As measured, Al55Li35.8Cu9.2 (quasicrystal) is found to have a Sommerfeld coefficient of 0.382 ×10⁻⁴ k_B/K per atom.